Calculated properties

Al2SiO5 glass, C dopant on a Si site (C_Si) by HSE06 (remark: this method missed its lab check; a learned potential made the glass; HSE06 spreads holes too much in silica) → standard deviation of the vertical -1 → 0 trap level above the valence band edge, taken over sites 0.50 eV